Calculated properties

formula  space group  case  functional  remark  result
CuIr5  P4/mmm  -  DFT (r2SCAN)  -  unit-cell edge length a 2.719 Å; cell length c 11.29 Å; mass per unit volume 20.39 g/cm³; mean nearest-neighbour (NN) spacing 2.674 Å
RhAlLi2O4  C2/m  -  hybrid DFT (HSE06)  -  theoretical min. direct gap 3.76 eV; theoretical electronic band gap Eg with SOC included 3.68 eV
BaAg2SiTe3S  Cm  holes  HSE06 with spin–orbit coupling  -  thermopower at 900 K for a doping level of 1e+18 cm⁻³ 541 uV/K; thermopower at 900 K for a doping level of 1e+19 cm⁻³ 346 uV/K; thermopower at 900 K for a doping level of 1e+20 cm⁻³ 173 uV/K; thermopower at 900 K for a doping level of 1e+21 cm⁻³ 86 uV/K
Al3Ni4Mn  Im-3m  -  DFT (r2SCAN)  -  highest magnetic moment on any atom 3.63 Bohr magnetons; saturation magnetic polarisation Js 0.00 T; absolute spin polarisation at the Fermi level 0.00 %; lowest energy among non-FM spin configurations, referenced to FM -17 meV per magnetic atom
AlGa2RhSc4  R-3m  -  DFT (r2SCAN)  -  modulus of rigidity (G) 40.2 GPa; elastic modulus (E) 106 GPa; Poisson's ratio 0.32; mass per unit volume 5.09 g/cm³; hydrostatic bulk modulus 95.7 GPa; AU 1.8
HgTl2SiTe4 (001) surface  I-42m  17.5 Å thick film  PET-OMat-S (machine-learned potential)  -  γ_surf 0.4 J/m2
P63/mmc TlInS2(0001) on C2/m Lu2Si2O7(110)  -  -  r2SCAN+rVV10 with HSE06 band edges  -  hole barrier from TlInS2 into Lu2Si2O7 3.69 eV; electron barrier from Lu2Si2O7 into TlInS2 -2.25 eV
ZnRhHfMg  F-43m  -  DFT (r2SCAN)  -  colour parameter L* 67; CIELAB red-green coordinate a* -2; CIELAB b* -14; chroma (C*ab) 14
Fe3V2Ti  P4/mmm  -  DFT (r2SCAN)  metallic, and in good metals electrons carry most of the heat  B/G 1.34; longitudinal elastic wave velocity (vl) 5.85 km/s; transverse wave speed cT 3.58 km/s; Debye velocity 3.95 km/s; θD 500 K; minimum phonon thermal conductivity 1.3 W/mK
Ag2VO8P2  P2_1/c  -  r2SCAN+U and HSE06  -  wavenumber of the highest-lying longitudinal polar phonon 1211 cm-1
PdCs2Se2  Immm  -  PET-OMAD-S (machine-learned potential)  -  VRH shear modulus G 12.39 GPa; Young's modulus (Voigt–Reuss–Hill average) 32.31 GPa; Hill-averaged Poisson ratio 0.304; polycrystalline longitudinal elastic wave velocity vl 2.788 km/s; transverse sound velocity vt of the polycrystalline aggregate 1.480 km/s; θD from elastic constants 156.5 K
Ga2VTi3  Cmmm  -  DFT (r2SCAN)  -  plasma frequency 2.73 eV; root-mean-square Fermi velocity 2.53 ×10⁵ m/s; ρ0 × λ 18.2 ×10⁻¹⁶ Ω m²; minimum plasma frequency 2.63 eV; largest intraband plasma frequency 2.77 eV; product of bulk resistivity and mean free path (ρ0λ) along the optimal axis 17.8 ×10⁻¹⁶ Ω m²
SnSc6As2S3  C2/m  -  DFT (r2SCAN)  -  elastic constant C44 79.6 GPa; elastic constant C55 48.9 GPa; elastic constant C66 47.8 GPa; elastic constant C15 13.5 GPa; elastic constant C25 -8.4 GPa; elastic constant C35 -9.0 GPa
Pb4GeSe2Te3  I4mm  -  hybrid DFT (HSE06)  -  theoretical minimum direct energy gap 1.108 eV
NiRu2  C2/c  -  DFT (r2SCAN)  -  principal component of the electric field gradient at the nickel site -1.82 ×10²¹ V/m²; asymmetry parameter η of the Ni EFG tensor 0.69; Ni quadrupolar coupling magnitude 7.14 MHz; position of the highest-frequency peak in the nickel NQR spectrum 3.84 MHz; principal component of the electric field gradient at the ruthenium site -3.05 ×10²¹ V/m²; asymmetry parameter η of the Ru EFG tensor 0.43
In2AgSbTe2  Cmc2_1  point defect Mg_In  hybrid DFT (HSE06)  -  (1-/0) level relative to the valence band maximum 0.07 eV; (1-/0) level's depth below the conduction band minimum 0.40 eV